- Pd2Cu2Au7 (Immm): r2SCAN calculated electronic band gap 0.0 eV
- MgSnPAs (I212121): TASK hole effective mass (harmonic mean over directions) 0.359 m_e
- ZrWMoO8 (zirconium tungsten molybdate) (R3): r²SCAN shifted to the HSE06 gap energy at which direct absorption first reaches 1 per micrometre 4.51 eV, calculated energy difference ΔE (absorption onset minus band gap) 0.12 eV, energy at which direct absorption first reaches 10 per micrometre 4.71 eV, direct contribution to the absorption coefficient at 589 nm 0.00 per μm, ideal solar cell efficiency for a 0.5 μm thick absorber with direct absorption only 0.0 %
- NaTlAs (C2/m): r2SCAN formation energy from the elements -0.3 eV atom⁻¹
- W6AlGe (Pmma), (001) surface plane: r2SCAN E_vac − EF 3.8 eV
- UPt4B (P6/mmm): PBEsol cell parameter a 5.351 angstrom, cell length c 7.657 angstrom, volumetric mass density 18.00 g/cm3, average nearest-neighbor distance 2.433 angstrom, distance from platinum to the closest atom in its first coordination shell 2.190 angstrom, first-shell Pt bond distance (max.) 3.089 angstrom
- ScCr3O9 (Cc): r²SCAN+U largest local spin moment inside an integration sphere 0.80 Bohr magnetons, avg. spin splitting (VBM − 1 eV to VBM) 0.017 eV, splitting between spin-up and spin-down bands averaged over the bottom 1 eV of empty states 0.014 eV, E(best non-AM order) − E(best AM order) 0.9 meV per magnetic atom
- NaZn(SO4)F (C2/c): r2SCAN volume 12 Å3/atom